Calculated properties

crystal, space group, case, theory, remark, result
tetragonal Mg₂AuGe, P4/mmm, -, r2SCAN, "metallic, and in good metals electrons carry most of the heat", B/G 4.96; longitudinal sound velocity 3.55 km/s; transverse elastic wave velocity vt 1.42 km/s; Debye sound velocity vD 1.61 km/s; ΘD 181 K; minimum lattice thermal conductivity 0.51 W/mK
orthorhombic Rh₅Ge₃, Cmmm, -, PBEsol, -, bulk modulus B0 226 GPa
monoclinic RbMnTiCl₆, C2/c, -, r2SCAN+U+rVV10, -, formation energy from the elements -1.90 eV per atom
tetragonal Ga₄Sb₃As, I4̄2m, Mn incorporated on the Ga sublattice, r2SCAN+rVV10 with HSE06 band edges, -, number of unpaired electrons in the 0 charge state 4; number of unpaired electrons in the -1 charge state 5
cubic NaSrCrH₆, F4̄3m, -, HSE06, -, theoretical electronic band gap 4.82 eV
monoclinic La₄Bi₂AsP, P2/m, -, r2SCAN+rVV10, -, ε′(633 nm) 7.6; dielectric loss factor ε″ at 633 nm wavelength 7.4
orthorhombic K₂NaAlO₃, Cmme, temperature: 600 K, r2SCAN, -, κ_lat 2.0 W/mK; κL (isotopically pure) 2.0 W/mK; lattice thermal conductivity κL for 100 nm grains 1.9 W/mK; lattice contribution to the thermal diffusivity 0.79 mm²/s; heat capacity at constant volume (Cv) 2.57 MJ/(m³ K); heat-capacity-weighted anharmonic linewidth (% of frequency) 6.9
orthorhombic Ta₂Mo₅Co, Pmmm, -, HSE06, -, formation energy from the elements -0.11 eV per atom